First-principles data

GGA-PBE run on tetragonal Pt₂NiAl [P4/mmm] finished: average volume per atom = 13.9 Å³ per atom
r2SCAN+rVV10 run on orthorhombic RbNaPtS₂ [Cmc2₁] finished: average volume per atom = 23.4 Å³ per atom
r2SCAN+D4 run on monoclinic ZrTiTe₄ [P2/m] finished: average volume per atom = 29.6 Å³ per atom
LDA run on ZrNbN2 [P-6m2] finished: average volume per atom = 10.9 Å³ per atom